First-principles data

| Compound | Symmetry | Method | Bulk modulus B [GPa] |
|---|---|---|---|
| AgAlCr4Se8 | F-43m | DFT-r2SCAN | 76 |
| HfAlGe | Cmcm | PET-OMat-S (machine-learned potential) | 108 |